With HSE06, we obtain for a 2D form of InPbClI$_{2}$ [Cmcm, No. 63] (1L) a calculated smallest direct gap of 3.179 eV.
With r2SCAN with HSE06 band edges, we obtain for a C-on-O substitution in NZP-type rubidium zirconium phosphate (Wyckoff site 36f, x = 0.05, y = 0.21, z = 0.2, optimal growth conditions for forming this defect) (remark: further charges may be stable) a formation energy with Fermi level at valence band top (charge +4) of -3.50 eV, a formation energy with Fermi level at valence band top (charge +3) of -1.71 eV, a formation energy with Fermi level at valence band top (charge +1) of 2.47 eV, a formation energy with Fermi level at valence band top (charge 0) of 4.42 eV and a formation energy with Fermi level at valence band top (charge -1) of 8.43 eV.